Computed values

Formula & Functional & Remark & Result \\
\hline
Pt (100) on a Nb2Se (001) substrate & r²SCAN+rVV10 & - & ideal work of separation 2.66 J/m^2; shortest film–substrate distance 2.50 Å; contact potential across the interface 2.17 eV \\
BaSrTi2O6 (100) [perovskite (110)] on a GaAs (110) substrate & r²SCAN+rVV10 & - & ideal work of separation 1.14 J/m^2; shortest film–substrate distance 1.96 Å; interface dipole (ID) -1.76 eV \\
CuInS2 (110) on a SrTiO3 (110) substrate & r²SCAN+rVV10 & - & ideal work of separation 1.14 J/m^2; shortest film–substrate distance 2.23 Å; interface dipole (ID) 0.895 eV \\
Ag2BaSnSe4 (010) on a rhombohedral InSe (0001) substrate & r²SCAN+rVV10 & - & ideal work of separation 0.20 J/m^2; shortest film–substrate distance 3.50 Å; interface dipole (ID) 0.07 eV \\
TiSb2 (101) on an orthorhombic CaSnO3 (100) substrate & r²SCAN+rVV10 & this method failed a lab check: work of separation & ideal work of separation 1.51 J/m^2 \\
Sn (100) on a Ni (111) substrate & r²SCAN+rVV10 & - & ideal work of separation 2.71 J/m^2; shortest film–substrate distance 2.47 Å; contact potential across the interface -0.856 eV \\
cubic ZrO2 (110) on a cubic BN (110) substrate & r²SCAN+rVV10 & - & ideal work of separation 2.45 J/m^2; shortest film–substrate distance 1.53 Å; interface dipole (ID) -2.72 eV \\
K (100) on an orthorhombic perovskite BaTiO3 (100) substrate & r²SCAN+rVV10 & this method failed a lab check: work of separation & ideal work of separation 1.30 J/m^2 \\
LaZn (100) on a Sr3SiO (010) substrate, fit 3 & r²SCAN+rVV10 & this method failed a lab check: work of separation & ideal work of separation 1.48 J/m^2 \\
Ru (0001) on a MgAu (110) substrate, fit 2 & r²SCAN+rVV10 & - & ideal work of separation 3.05 J/m^2; shortest film–substrate distance 2.63 Å; contact potential across the interface 0.964 eV \\
t-HfO2 (100) on a CaSb2O6 (10-12) substrate & r²SCAN+rVV10 & - & ideal work of separation 1.84 J/m^2; shortest film–substrate distance 1.99 Å; interface dipole (ID) -0.638 eV \\
Au (110) on a Sb2Se3 (100) substrate & r²SCAN+rVV10 & this method failed a lab check: work of separation & ideal work of separation 0.837 J/m^2 \\
RbBr (110) on a Si (100) substrate, fit 4 & r²SCAN+rVV10 & - & ideal work of separation 0.521 J/m^2; shortest film–substrate distance 2.48 Å; interface dipole (ID) -1.78 eV \\
hexagonal BN (0001) on a Ba2OTe (001) substrate & r²SCAN+rVV10 & - & ideal work of separation 0.31 J/m^2; shortest film–substrate distance 3.51 Å; interface dipole (ID) -0.40 eV \\
P-4m2 InGaP2(100) [zincblende (110)] on R-3c RhF3(10-14) & r²SCAN+rVV10 & - & ideal work of separation 2.17 J/m^2; shortest film–substrate distance 1.84 Å; interface dipole (ID) -2.98 eV \\
WSe2 (0001) on a ZnSnAs2 (101) substrate & r²SCAN+rVV10 & - & ideal work of separation 0.21 J/m^2; shortest film–substrate distance 3.17 Å; interface dipole (ID) -0.07 eV \\